First-principles data

PBEsol run on Co4Ni3Cu3 (P3m1), Al_{Co} center (site 3 of 4), dopant: Al, 25% finished: length of lattice vector a = 2.516 Å, cell parameter along the c axis = 19.98 Å, mean distance between the dopant and its 12 nearest neighbours = 2.462 Å, lattice volume change on a per-atom basis = 2.559 %